Crystal  Symmetry  Theory  Result
orthorhombic TlCoPaS3 (thallium cobalt protactinium sulfide)  No. 63  r2SCAN  field gradient Vzz (Tl) 3.71 ×10²¹ V/m²; field gradient's asymmetry (Tl) 0.93; field gradient Vzz (Co) 6.10 ×10²¹ V/m²; field gradient's asymmetry (Co) 0.36; quadrupole coupling size (Co) 61.9 MHz; highest NQR line (Co) 13.1 MHz
rhombohedral Sn3La8Te4S  No. 166  r2SCAN+rVV10  field gradient Vzz (Sn) 1.32 ×10²¹ V/m²; field gradient's asymmetry (Sn) 0.18; field gradient Vzz (S) 0.82 ×10²¹ V/m²; field gradient's asymmetry (S) 0.00; quadrupole coupling size (S) 1.38 MHz; highest NQR line (S) 0.690 MHz
tetragonal In2Ba4Te2S5  No. 127  r2SCAN+rVV10  field gradient Vzz (In) 4.29 ×10²¹ V/m²; field gradient's asymmetry (In) 0.61; quadrupole coupling size (In) 80.0 MHz; highest NQR line (In) 12.9 MHz; field gradient Vzz (Te) -31.9 ×10²¹ V/m²; field gradient's asymmetry (Te) 0.19
Co2Pd2O7  Fd-3m  r2SCAN+U  field gradient Vzz (Co) -2.91 ×10²¹ V/m²; field gradient's asymmetry (Co) 0.00; quadrupole coupling size (Co) 29.5 MHz; highest NQR line (Co) 6.33 MHz
monoclinic CaGaGe (calcium gallium germanide)  No. 12  r2SCAN  field gradient Vzz (Ca) 0.53 ×10²¹ V/m²; field gradient's asymmetry (Ca) 0.73; quadrupole coupling size (Ca) 0.527 MHz; highest NQR line (Ca) 0.106 MHz; field gradient Vzz (Ga) -3.85 ×10²¹ V/m²; field gradient's asymmetry (Ga) 0.71
rhombohedral Mg2CoCr3S8 (magnesium cobalt chromium sulfide)  No. 166  r2SCAN  field gradient Vzz (Mg) 0.079 ×10²¹ V/m²; field gradient's asymmetry (Mg) 0.00; quadrupole coupling size (Mg) 0.379 MHz; highest NQR line (Mg) 0.114 MHz; field gradient Vzz (Co) -0.49 ×10²¹ V/m²; field gradient's asymmetry (Co) 0.00
tetragonal Sc2FePt3Si4 (scandium iron platinum silicide)  No. 115  r2SCAN  field gradient Vzz (Sc) 2.03 ×10²¹ V/m²; field gradient's asymmetry (Sc) 0.13; quadrupole coupling size (Sc) 10.8 MHz; highest NQR line (Sc) 2.31 MHz; field gradient Vzz (Fe) -1.26 ×10²¹ V/m²
Tl2BaPbCl6  P21/c  r2SCAN+rVV10  field gradient Vzz (Pb) 3.17 ×10²¹ V/m²; field gradient's asymmetry (Pb) 0.83
rhombohedral ZrCl (zirconium chloride)  No. 166  r2SCAN+rVV10  field gradient Vzz (Zr) -0.82 ×10²¹ V/m²; field gradient's asymmetry (Zr) 0.00; quadrupole coupling size (Zr) 3.50 MHz; highest NQR line (Zr) 1.05 MHz; field gradient Vzz (Cl) 0.65 ×10²¹ V/m²; field gradient's asymmetry (Cl) 0.00
monoclinic Rb4BeH6 (rubidium beryllium hydride)  No. 8  r2SCAN  field gradient Vzz (Be) -0.082 ×10²¹ V/m²; field gradient's asymmetry (Be) 0.59; quadrupole coupling size (Be) 0.105 MHz; highest NQR line (Be) 0.055 MHz
Ca3PdIn3Sn2  P-62m  r2SCAN  field gradient Vzz (Sn) -22.2 ×10²¹ V/m²; field gradient's asymmetry (Sn) 0.00
rhombohedral Sr2Pd2Cu15 intermetallic  No. 166  r2SCAN  field gradient Vzz (Sr) 1.07 ×10²¹ V/m²; field gradient's asymmetry (Sr) 0.00; quadrupole coupling size (Sr) 7.91 MHz; highest NQR line (Sr) 1.32 MHz; field gradient Vzz (Pd) 4.02 ×10²¹ V/m²; field gradient's asymmetry (Pd) 0.00
orthorhombic ScPtGaSi (scandium platinum gallium silicide)  No. 38  r2SCAN  field gradient Vzz (Ga) 3.17 ×10²¹ V/m²; field gradient's asymmetry (Ga) 0.41; quadrupole coupling size (Ga) 13.1 MHz; highest NQR line (Ga) 6.73 MHz; field gradient Vzz (Si) 1.32 ×10²¹ V/m²
orthorhombic Sr2HfO4 (strontium hafnium oxide)  No. 55  r2SCAN  field gradient Vzz (Sr) -8.72 ×10²¹ V/m²; field gradient's asymmetry (Sr) 0.15; quadrupole coupling size (Sr) 64.3 MHz; highest NQR line (Sr) 10.7 MHz; field gradient Vzz (Hf) 31.5 ×10²¹ V/m²; field gradient's asymmetry (Hf) 0.94
monoclinic LaBaSb2Se6  No. 14  r2SCAN+rVV10  field gradient Vzz (Ba) 6.28 ×10²¹ V/m²; field gradient's asymmetry (Ba) 0.21; quadrupole coupling size (Ba) 35.9 MHz; highest NQR line (Ba) 18.1 MHz; field gradient Vzz (La) 4.74 ×10²¹ V/m²; field gradient's asymmetry (La) 0.98
tetragonal MgNb2Ir2 intermetallic  No. 127  r2SCAN  field gradient Vzz (Mg) 0.71 ×10²¹ V/m²; field gradient's asymmetry (Mg) 0.00; quadrupole coupling size (Mg) 3.39 MHz; highest NQR line (Mg) 1.02 MHz; field gradient Vzz (Nb) 10.1 ×10²¹ V/m²; field gradient's asymmetry (Nb) 0.39